DFT results

Crystal  Symmetry  Theory  Result
Ca₂Co₃O₈  P1̄, No. 2  r2SCAN+U  volume of the conventional unit cell (Z = 1) 144.2 Å³
AuCdMg₂  Fm3̄m, No. 225  MACE-MPA-0 (machine-learned potential)  cell volume (Z = 4) 307.4 Å³; volume per atom 19.21 Å³
K2Y2Se3  R-3m  r2SCAN+rVV10  unit cell volume (hexagonal axes, 21 atoms) 666.3 Å³; volume per atom 31.73 Å³
Ir₇W  Fm3̄m, No. 225  rSCAN  volume of the unit cell 462.1 Å³; number of formula units Z 4; volume per atom 14.44 Å³
Fe₃Ga  Immm, No. 71  r²SCAN  unit-cell volume 97.80 Å³; number of formula units Z 2
bismuth ferrite  C2/c, No. 15  r²SCAN  cell volume V 631.2 Å³; number of atoms in the cell 40
HfOZr  Cmmm, No. 65  HSE  unit cell volume 187.8 Å³; number of formula units Z 4
hafnium diantimonide  C2/m, No. 12  r²SCAN  unit cell volume (Z = 4) 300.4 Å³